DFT results

With r2SCAN, we obtain for monoclinic FeBiLaCaO6 [Pc] an atomic volume of 13.4 Å³ per atom.